First-principles data

* Bi3Sr2 (space group Immm, orthorhombic): GGA-PBEsol unit cell volume (10 atoms) 344.0 Å³
* BaOSe2Si (space group P212121, orthorhombic): r²SCANh unit cell volume 506.4 Å³, number of atoms in the cell 20